Simulation summary

| compound | space group | theory | first-stage gravimetric H2 release capacity [%] |
|---|---|---|---|
| AlLiH4 | Pbcn | r2SCAN meta-GGA | 5.31 |